Computed values

monoclinic CdGaWO₅ (C2/c, #15) was studied in r2SCAN+U, where its Js equals 0.11 T.
tetragonal MnFe₂Ir (I4/mmm, #139) was studied in r2SCAN meta-GGA, where its Js equals 0.54 T and its spin polarisation P(EF) equals -36 %.
tetragonal RhPt₆Al (P4/mmm, #123) was studied in r2SCAN meta-GGA, where its Js equals 0.23 T and its spin polarisation P(EF) equals -34 %.
HgCr4Se8 (F-43m) was studied in r2SCAN meta-GGA, where its Js equals 0.40 T and its spin polarisation P(EF) equals 43 %.